Simulation summary

Cs2BaCdI6 (space group Fm-3m, No. 225) by r²SCAN+rVV10 -> n-type DOS effective mass 0.36 m_0, conduction band effective density of states N_c at 300 K 5.3e+18 cm⁻³, energy distance from the lowest conduction band to the next 1.32 eV, effective hole mass 1.5 m_0, m*_DOS,h 6.0 m_0, valence band effective density of states N_v at 300 K 3.7e+20 cm⁻³
La2AgO2 (space group I4/mmm, No. 139) by r2SCAN -> bulk modulus 61 GPa
C2H2N8O3Pb (space group C2/c), electrons by r²SCAN + spin-orbit coupling -> Seebeck coefficient at 300 K and a carrier concentration of 1e+18 cm⁻³ -654 μV/K, Seebeck coefficient at 300 K and a carrier concentration of 1e+19 cm⁻³ -456 μV/K, Seebeck coefficient at 300 K and a carrier concentration of 1e+20 cm⁻³ -261 μV/K, Seebeck coefficient at 300 K and a carrier concentration of 1e+21 cm⁻³ -86 μV/K
Hg2CdZnS4 (space group I-42m, No. 121), at 300 kelvin by r2SCAN -> single-grain lattice thermal conductivity κ_l (a axis, 100 nm grain) 1.2 W/mK, b-axis κ_ph within one 100 nm crystallite 1.2 W/mK, κ_L along c in a single 100 nm grain 0.58 W/mK
HfZrSi2 (space group P4/mmm), +3% uniaxial strain along [100], other dimensions held by r2SCAN -> mean NN distance 2.685 Å, minimum first-shell distance around Hf 2.685 Å, longest Hf–X distance (X = first-shell neighbor) 2.726 Å
C18H13BrSe (space group P-1, No. 2) by r²SCAN+rVV10 -> m_e* 12.00 m_0
La2AgPdO6 (space group P-1) by r2SCAN -> effective electron mass at 21° to the [110] direction 2.5 m_0, electron effective mass along a direction 20° from [001] 3.1 m_0, effective electron mass at 7° to the [1−10] direction 12 m_0
Sc2MgPd4Ga (space group R-3m) by r2SCAN -> 3d-projected local density of states at the Fermi level per eV per scandium atom 0.72, 4d-projected local density of states at the Fermi level per eV per palladium atom 0.22, 4s-projected local density of states at the Fermi level per eV per gallium atom 0.053, 4p-projected local density of states at the Fermi level per eV per gallium atom 0.68
Rb2GeAs2 (space group Ibam) by AM05 -> m_e* 0.17 m_0
GeSi7 (space group P-43m, No. 215) by r²SCAN + spin-orbit coupling (remark: The undoped crystal's own electrons and holes change the coefficient by 10 μV/K or more up to 10¹⁸ per cm³ at 600 K and up to 10¹⁹ at 900 K, and the second set's often at heavier doping and lower temperature too. Those values hang on the gap, and on giving electrons and holes the same relaxation time. r2SCAN usually makes a gap too narrow. HSE06 gives these bands a gap of 0.94 eV) -> thermoelectric power of the undoped crystal at 300 K 117 μV/K, thermoelectric power of the undoped crystal at 600 K 150 μV/K, thermoelectric power of the undoped crystal at 900 K 120 μV/K
BaTl2S2 (space group R-3m, No. 166) by rVV10 -> atomic volume 31.9 Å3/atom
SrBaTiVO6 (space group F-43m, No. 216), constrained to the SrBaZrVO6 lattice by LDA -> total magnetic moment per atom 0.08 μ_B/atom
α-BaZn2As2, at 300 kelvin by r2SCAN -> third-order force as a percentage of the second-order force for classical thermal displacements 22, percent of heat-carrying phonon scattering due to four-phonon processes 6, Wigner coherence term as a percentage of total κ_L 7
HfO2 (space group Pca2_1, No. 29), complex of hydrogen in an interstitial position and the hafnium vacancy by PBE0 (remark: v_Hf–H_i(-5) may not be converged; v_Hf(-4) may not be converged; v_Hf can rearrange into a lower defect) -> binding energy E_b for V_Hf^4- + H_i^- ⇌ (V_Hf-H_i)^5- (> 0 is attractive) 0.17 eV
Y8BiSb5 (space group I-4, No. 82) by r²SCAN+rVV10 -> heat of formation -1.16 eV/atom
La2Pd3Al5 (space group Ibam) by r2SCAN -> reflectance at 450 nm 50 %, reflectance at 550 nm 48 %, reflectance at 633 nm 52 %, reflectance at 650 nm 53 %